First-principles data

Within DFT-LDA, Pd7Cd [Fm-3m] is found to have a cell volume (32 atoms) of 467.5 Å³.
tetragonal SmSF [No. 129] was studied in GGA-PBEsol, where its unit-cell volume (6 atoms) equals 101.5 Å³.
monoclinic Ba7PtAu4 [No. 8] was studied in r²SCAN, where its volume of the unit cell equals 950.2 Å³, its number of formula units Z equals 2 and its volume per atom equals 39.59 Å³.
Within GGA-PBEsol, orthorhombic AgCuSn [No. 26] is found to have a unit cell volume (6 atoms) of 107.8 Å³ and a volume per atom of 17.97 Å³.